DFT results

TiAu4 [I4/m, no. 87] was studied in PBEsol+DMFT, where its Sommerfeld constant equals 8.200 mJ/(mol K²). Within r²SCAN, zirconia (ZrO2) [P4_2/nmc, no. 137] (at p = 5 GPa) is found to have a lowest optical phonon frequency at Γ (imaginary shown as negative) of 134.4 cm^-1, a mean linear thermal expansivity at room temperature of 8.303 ×10⁻⁶ K⁻¹, a basal-plane linear expansion coefficient α⊥ at room temperature of 7.417 ×10⁻⁶ K⁻¹, an αc at room temperature of 10.07 ×10⁻⁶ K⁻¹, a Grüneisen constant γ at room temperature of 1.880 and a Cp at room temperature of 56.49 J/(mol K). In experiments on ZrO2 (tetragonal, P42/nmc) at ambient pressure, the linear thermal expansion coefficient is 10.5 10⁻⁶/K (ceramic, 303 to 873 K, Y2O3-stabilised (Y-TZP)), the linear thermal expansion coefficient is 11.4 10⁻⁶/K (along c, yttria-stabilised) and the heat capacity is 51.6 J/(mol K) (ceramic, 298 K). Within r²SCAN, Nb12Zn3Al [Pmmm, no. 47] is found to have an E_above_hull of 64 meV per atom, a cohesive energy of the solid of 5.40 eV/atom, a DOS(EF) of 1.01 per eV per atom, a bare linear specific-heat coefficient γb of 38.2 mJ/(mol K²) and a density of 8.10 g cm⁻³. Within PBEsol+DMFT, NiPtSi4 [P4/mmm, no. 123] is found to have a Sommerfeld constant of 4.506 mJ/(mol K²). rhombohedral molybdenum diboride (MoB2) was studied in r²SCAN, where its mass-specific heat capacity at room temperature equals 0.416 kJ/(kg K) and its molar electronic heat capacity Ce equals 0.6 J/(mol K). Within r²SCAN, Ta4Nb2Si3C3 [C2/c, no. 15] is found to have an E_above_hull of 83 meV per atom, a cohesive energy of the solid of 7.38 eV/atom, a DOS(EF) of 0.31 per eV per atom, a bare linear specific-heat coefficient γb of 8.6 mJ/(mol K²), a density of 10.34 g cm⁻³ and a ΔHf (incl. SOC) of -0.585 eV/atom. Within PBEsol+DMFT, WPd4 [I4/m, no. 87] is found to have a Sommerfeld constant of 9.735 mJ/(mol K²). Within r²SCAN, MgAu10 [C2/m, no. 12] is found to have an E_above_hull of 0.0 meV per atom, a cohesive energy of the solid of 3.42 eV/atom, a DOS(EF) of 0.26 per eV per atom, a bare linear specific-heat coefficient γb of 6.8 mJ/(mol K²), a density of 17.25 g cm⁻³ and a ΔHf (incl. SOC) of -0.156 eV/atom. Within PBEsol+DMFT, Zr3TiCo4Ge4 [Pm] (+0.8% uniaxial strain along [100]) is found to have a Sommerfeld constant of 26.88 mJ/(mol K²). Zn3WO6 [R3, no. 146] was studied in PET-MAD, harmonic, on a structure that the potential relaxed and DFT didn't, where its ω_upper/ω_lower of the lowest phonon gap (MLIP, 1 if none) equals 1.05, its EZP (ML potential) equals 61.7 meV per atom and its vibrational entropy at 298 K by a learned potential equals 222 J/(mol K). Within r2SCAN+rVV10, Y3SiTe2 [C2/c, no. 15] is found to have an E_above_hull of 20 meV per atom, a cohesive energy of the solid of 5.25 eV/atom, a DOS(EF) of 0.31 per eV per atom, a bare linear specific-heat coefficient γb of 4.44 mJ/(mol K²), a density of 5.49 g cm⁻³ and a ΔHf (incl. SOC) of -1.435 eV/atom. LaRh [Cmcm, no. 63] was studied in r²SCAN, where its E_above_hull equals 43 meV per atom, its cohesive energy of the solid equals 5.45 eV/atom, its DOS(EF) equals 0.34 per eV per atom, its bare linear specific-heat coefficient γb equals 1.62 mJ/(mol K²) and its density equals 8.50 g cm⁻³.